DFT results

Calculations on NbI<sub>4</sub> (#36) with r²SCAN+D4 yield a total magnetic moment of 0.00 μB/formula unit.
Calculations on PbSnS<sub>2</sub> (#26) with HSE06+D3 yield a total magnetic moment of 0.00 μB/formula unit.
Calculations on WSi (#198) with r²SCAN yield a total magnetic moment of 0.00 μB/formula unit.
With HSE06, we obtain for Yb3Lu4O9 (C2/m) a total magnetic moment of 0.00 μB/formula unit.
With B3LYP, we obtain for Cu<sub>8</sub>MgZn<sub>15</sub>Al<sub>8</sub>S<sub>32</sub> (#82) a total magnetic moment of 0.00 μB/formula unit.
Calculations on NaSbIF<sub>3</sub> (#2) with r²SCAN yield a total magnetic moment of 0.00 μB/formula unit.
With PBE, we obtain for NbVO<sub>4</sub> (#65) (remark: other calculations of this phase find no net moment) a total magnetic moment of 1.90 μB/formula unit.
With r²SCAN+rVV10, we obtain for HfNbMoS<sub>6</sub> (#146) (remark: not the ground state) a total magnetic moment of 2.80 μB/formula unit.
Calculations on AuInTe2 (I-42m) with r²SCAN+rVV10 yield a total magnetic moment of 0.00 μB/formula unit.
Calculations on TiCoB<sub>3</sub> (#63) with r²SCAN yield a total magnetic moment of 0.00 μB/formula unit.
Calculations on V<sub>3</sub>Pd<sub>5</sub>Cu (#44) with r²SCAN yield a total magnetic moment of 0.00 μB/formula unit.
Calculations on YMnFeP2 (I-4m2) with r²SCAN yield a total magnetic moment of 0.00 μB/formula unit.